Calculated properties

formula; space group; theory; net magnetic moment (non-collinear calculation) [μB per formula unit]
CuFeO3; P63/mmc; r²SCAN+U, by a search for non-collinear orders; 0.33